First-principles data

r2SCAN run on W2ReGa in P4/nmm finished: cell volume V (Z = 2) = 121.0 Å³
PBEsol run on PtCo3 in Cmmm finished: volume of the unit cell (8 atoms) = 94.44 Å³